r2SCAN gives CaCo4Sb12 (Im-3) a volume of the unit cell of 766.0 Å³ and a number of atoms in the cell of 34. PBE predicts that Zr2CaBaO6 (Amm2) has a volume of the unit cell (20 atoms) of 295.1 Å³ and a volume per atom of 14.76 Å³. MACE-MPA-0 (machine-learned potential) gives MgSr2AsPO8 (R3m) a volume of the unit cell (hexagonal axes, 39 atoms) of 512.0 Å³. r2SCAN predicts that Li4SiTe4 (I-42m) has a volume of the unit cell (18 atoms) of 518.2 Å³. SevenNet-0+D3(BJ) (machine-learned potential) predicts that CaBa2B2Te2Se4 (P-1) has a volume of the unit cell (Z = 1) of 315.7 Å³. HSE06 gives ScLiZnAl (F-43m) a volume of the unit cell (Z = 4) of 260.0 Å³. r2SCAN predicts that MoV2O6 (P42/mnm) has a volume of the unit cell of 185.8 Å³ and a number of atoms in the cell of 18. r2SCAN gives LaAuN (P4/nmm) a volume of the unit cell (6 atoms) of 110.2 Å³ and a volume per atom of 18.37 Å³. rVV10 gives PtHf2SSe5 (P3m1) a volume of the unit cell (9 atoms) of 218.4 Å³. r2SCAN gives CsMgTaO4 (Pna21) a volume of the unit cell (28 atoms) of 568.7 Å³. r²SCAN+rVV10 predicts that La2Yb2Te5 (Cmcm) has a volume of the unit cell of 1230 Å³ and a number of atoms in the cell of 36. PET-MAD-S 1.6 (machine-learned potential) gives CdSc4P4Se (R3m) a volume of the unit cell (hexagonal axes, 30 atoms) of 793.5 Å³.